formula; symmetry; functional; remark; net moment per formula unit [μB]
PtAg2F; R-3m; DFT-r2SCAN; -; 0.00
Sn₃OsWO₄; R3m, no. 160; r2SCAN+rVV10; -; 0.00
NiPtAu₂; P2/m, no. 10; r2SCAN+rVV10; another spin order may be lower; 1.05
Nd₃Te₄; I-43d, no. 220; revPBE+D3; 4f moments left out; 0.00
Cu₂InAlSe₂S₂; P1, no. 1; r2SCANh; -; 0.00
Zn₈In₈Al₇BO₃₂; Fmm2, no. 42; r2SCANh; -; 0.00
LaYSb₂Se₆; P2₁/c, no. 14; DFT-r2SCAN; -; 0.00
SmGa2; P6/mmm; DFT-PBEsol; 4f moments left out; 0.00
CaPb₂I₆; P-31m, no. 162; r2SCAN+rVV10; -; 0.00
AlAsF₆; R-3, no. 148; r2SCAN+rVV10; -; 0.00
SrAuSeF; Cmme; r2SCAN+rVV10; -; 0.00
MnCoPd₃Ni₃; Pmm2, no. 25; DFT-r2SCAN; another spin order may be lower; 9.27
NbAl₅; C2/m, no. 12; DFT-r2SCAN; -; 0.00
GdRh; Pm-3m; r2SCAN+rVV10; -; 6.95
Na₃Pu₃VS₈; R-3m, no. 166; DFT-r2SCAN; -; 16.00
InAlSe2; I-42d; r2SCAN+rVV10; -; 0.00
ZrFeCoSi₂; I-4m2, no. 119; DFT-r2SCAN; -; 0.00
LuRh₃IrB₄; P2₁/m, no. 11; DFT-r2SCAN; -; 0.00
Zr₂WTiO₈; Pm, no. 6; DFT-PBEsol; doubtful; 0.00
Cd2SnGeN4; Pmn21; DFT-r2SCAN; -; 0.00
Na₃AlOs₂Si₂O₁₂; I4₁/acd, no. 142; DFT-r2SCAN; -; 0.00
wurtzite ZnS; P63mc; r2SCAN+rVV10; -; 0.00
Bi₂O₃ (bismuth oxide); Cmc2₁, no. 36; DFT-r2SCAN; -; 0.00
Cd₂MnZnS₄; Cm, no. 8; DFT-PBEsol; another spin order may be lower; 5.00